Computed values

With r2SCAN+rVV10, we obtain for cubic Lu2Ge2O7 a cell volume of 938.5 Å³ and a number of formula units Z of 8. With DFT-PBE, we obtain for ZB InP a cell volume of 211.6 Å³ and a number of atoms in the cell of 8.